DFT results

According to DFT-HSE06, Cu2MnSiSe4 (I-42m, tetragonal) has a volume of the conventional unit cell (16 atoms) of 354.0 Å³ and a volume per atom of 22.12 Å³.

At the r2SCANh level, Ti15GeO32 (P-4m2, tetragonal) shows a unit-cell volume of 540.0 Å³ and a number of atoms in the cell of 48.

At the DFT-PBEsol level, caesium hexafluoronickelate(IV) (Fm-3m, cubic) shows a unit cell volume (36 atoms) of 690.2 Å³ and a volume per atom of 19.17 Å³.

At the DFT-r2SCAN level, RbIn(OH)4 (C2, monoclinic) shows a cell volume V (Z = 2) of 221.6 Å³.

At the DFT-PBEsol level, CdCrSi (C2, monoclinic) shows a unit-cell volume of 296.0 Å³ and a number of atoms in the cell of 18.

According to r2SCAN+D3(BJ)-ATM, AlGaI6O18 (P3, trigonal) has a cell volume of 370.2 Å³ and a number of formula units Z of 1.

At the MACE-MPA-0 (machine-learned potential) level, HfPbCSn (P3m1, trigonal) shows a cell volume V of 175.9 Å³ and a number of formula units Z of 2.

At the DFT (LDA) level, Sr4N2BrI (R-3m, rhombohedral) shows a volume of the unit cell (hexagonal axes) of 578.6 Å³ and a number of formula units Z of 3.

At the DFT-PBE level, Sr2NbTiO6 (P4/mmm, tetragonal) shows a volume of the unit cell (10 atoms) of 128.4 Å³ and a volume per atom of 12.84 Å³.

According to DFT-r2SCAN, ScTaSnAs (Pmmn, orthorhombic) has a volume of the unit cell of 169.2 Å³ and a number of atoms in the cell of 8.

At the SevenNet-0 (machine-learned potential) level, BaSr3Cd2Sb4 (Cm) (remark: doubtful: it relaxed to a cell whose proportions differ from the given one's by over 8%) shows a volume of the conventional unit cell of 728.0 Å³ and a number of formula units Z of 2.

At the DFT-r2SCAN level, RaMn2OsO6 (P1, triclinic) shows a conventional cell volume of 152.5 Å³ and a number of atoms in the cell of 10.

According to DFT-PBEsol, LiVTe2 (P63/mmc) has a conventional cell volume of 166.4 Å³, a number of atoms in the cell of 8 and a volume per atom of 20.79 Å³.

According to DFT-PBEsol, In3Ga5C6 (Pm) has a cell volume V of 200.2 Å³ and a number of atoms in the cell of 14.

According to DFT-r2SCAN, calcium perrhenate (C2/m, monoclinic) has a conventional cell volume of 409.2 Å³ and a number of atoms in the cell of 22.

At the DFT-PBEsol level, TaRu3Si2 (P4/mmm, tetragonal) shows a conventional cell volume of 79.90 Å³ and a number of formula units Z of 1.

According to PET-MAD-S 1.6 (machine-learned potential), InCu2SiS4 (I-42m, tetragonal) has a volume of the conventional unit cell of 314.4 Å³ and a number of formula units Z of 2.

According to r2SCAN+rVV10, IrNb9S20 (P-1) has a volume of the unit cell (30 atoms) of 589.5 Å³.

According to r2SCAN+rVV10, AgCl (Cmcm) has a volume of the conventional unit cell of 188.3 Å³ and a number of formula units Z of 4.

According to DFT-r2SCAN, HfCrAl (Amm2, orthorhombic) has a unit cell volume (24 atoms) of 406.6 Å³.

According to PET-OMAD-S (machine-learned potential), La4Y2O9 (P3m1) has a cell volume V (15 atoms) of 229.3 Å³ and a volume per atom of 15.28 Å³.

At the DFT-r2SCAN level, Zn3Be2O5 (P3, trigonal) shows a cell volume V (80 atoms) of 780.8 Å³.

According to B3PW91, MgCd2HgSSe3 (Pm) has a volume of the unit cell of 221.8 Å³ and a number of formula units Z of 1.

At the r2SCAN+rVV10 level, NaSbSe2 (Cc, monoclinic) shows a unit cell volume of 434.7 Å³, a number of atoms in the cell of 16 and a volume per atom of 27.17 Å³.